First-principles data

ZrSnPo (P4/nmm) | r2SCAN+rVV10 | E above hull: 0.0 meV/atom | cohesive energy Ec: 4.60 eV per atom | total density of states (TDOS) at EF: 0.18 per eV per atom | band value of the electronic specific heat coefficient: 1.29 mJ/(mol K²) | ρ_calc: 9.09 g cm⁻³ | ΔHf (incl. SOC): -0.578 eV per atom